DFT results

Ra<sub>3</sub>Ga<sub>3</sub>NbSi<sub>2</sub>O<sub>14</sub> (space group C2) by r²SCAN => clamped-ion dielectric permittivity ε(∞) 3.45, lowest optical phonon frequency at Γ -47 cm^-1, frequency of the highest optical mode at the Γ point (LO–TO splitting included) 1022 cm^-1
InTeCl (space group Pm) by r²SCAN => clamped-ion dielectric permittivity ε(∞) 5.43
NaSi<sub>5</sub>BO<sub>12</sub> (space group P2<sub>1</sub>) by r²SCAN => clamped-ion dielectric permittivity ε(∞) 2.08
gallium oxide Ga<sub>2</sub>O<sub>3</sub> (space group Cc) by r²SCAN => clamped-ion dielectric permittivity ε(∞) 3.87, lowest optical phonon frequency at Γ 67 cm^-1, frequency of the highest optical mode at the Γ point (LO–TO splitting included) 781 cm^-1, average frequency ω<sub>avg</sub> of the polar lattice vibrations 206 cm^-1 [observed: Ga2O3 (C2/m): electronic permittivity = 3.7 (square of refractive index)]
RbCa(CO<sub>3</sub>)F (space group P-6m2) by r²SCAN => clamped-ion dielectric permittivity ε(∞) 2.39, lowest optical phonon frequency at Γ 68 cm^-1, frequency of the highest optical mode at the Γ point (LO–TO splitting included) 1557 cm^-1, average frequency ω<sub>avg</sub> of the polar lattice vibrations 179 cm^-1
lithium lanthanum telluride LiLaTe<sub>2</sub> (space group P2<sub>1</sub>/c) by r²SCAN => clamped-ion dielectric permittivity ε(∞) 7.97
Rb5Lu3F14 (space group P4/mnc) by r²SCAN => clamped-ion dielectric permittivity ε(∞) 2.03, lowest optical phonon frequency at Γ 17 cm^-1, frequency of the highest optical mode at the Γ point (LO–TO splitting included) 547 cm^-1
Be3AlN3 (space group R3m) by r²SCAN => clamped-ion dielectric permittivity ε(∞) 4.35, frequency of the lowest-lying optical mode 223 cm^-1, frequency of the highest optical mode at the Γ point (LO–TO splitting included) 1084 cm^-1, width of the negative-permittivity region between 770 and 1250 cm⁻¹ 208 cm^-1
Pb(N<sub>3</sub>)Br (space group Pnma) by r²SCAN => clamped-ion dielectric permittivity ε(∞) 5.20
cesium hydride CsH<sub>3</sub> (space group P4/mmm) by HSE06 => clamped-ion dielectric permittivity ε(∞) 3.25, lowest optical phonon frequency at Γ -365 cm^-1, frequency of the highest optical mode at the Γ point (LO–TO splitting included) 3639 cm^-1
PbYCuS3 (space group Cmcm) by r²SCAN => clamped-ion dielectric permittivity ε(∞) 8.72
mercury titanium oxide HgTiO<sub>3</sub> (space group R-3c) by r²SCAN => clamped-ion dielectric permittivity ε(∞) 7.61, frequency of the lowest-lying optical mode -161 cm^-1, frequency of the highest optical mode at the Γ point (LO–TO splitting included) 759 cm^-1, largest principal refractive index 2.80, maximum principal value of the titanium Born effective charge tensor 7.30 e